[HSE06 + SOC] HgCdS2 (P-4m2): undoped electrical conductivity over relaxation time along the a axis at 900 K = 0.0039 ×10¹⁸ per Ω m s, σ_cc/τ at zero doping and T = 900 K = 0.0038 ×10¹⁸ per Ω m s
[HSE06 + SOC] Au2SeS (Cm): electrical conductivity per relaxation time σ/τ of the undoped material at room temperature = 5.8e-05 ×10¹⁸ per Ω m s, electrical conductivity per relaxation time σ/τ of the undoped material at 600 K = 0.037 ×10¹⁸ per Ω m s, electrical conductivity per relaxation time σ/τ of the undoped material at 900 K = 0.42 ×10¹⁸ per Ω m s
[HSE06 + SOC] perovskite WLaN3: undoped electrical conductivity over relaxation time along the a axis at 900 K = 0.00013 ×10¹⁸ per Ω m s, σ_cc/τ at zero doping and T = 900 K = 0.00015 ×10¹⁸ per Ω m s
[r²SCAN + SOC] Rb3As (P63/mmc, hexagonal) (remark: The undoped crystal's own electrons and holes change the coefficient by 10 μV/K or more up to 10¹⁹ per cm³ at 300 K, up to 10²⁰ at 600 K and up to 10²¹ at 900 K, and the second set's often at heavier doping and lower temperature too. Those values, of which some even have their sign reversed, hang on the gap, and on giving electrons and holes the same relaxation time. r2SCAN usually makes a gap too narrow. HSE06 gives these bands a gap of 0.39 eV): undoped electrical conductivity over relaxation time along the a axis at room temperature = 0.077 ×10¹⁸ per Ω m s, undoped electrical conductivity over relaxation time along the a axis at 600 K = 1.2 ×10¹⁸ per Ω m s, undoped electrical conductivity over relaxation time along the a axis at 900 K = 3.2 ×10¹⁸ per Ω m s, σ_cc/τ at zero doping and T = 300 K = 0.11 ×10¹⁸ per Ω m s, σ_cc/τ at zero doping and T = 600 K = 1.6 ×10¹⁸ per Ω m s, σ_cc/τ at zero doping and T = 900 K = 4.3 ×10¹⁸ per Ω m s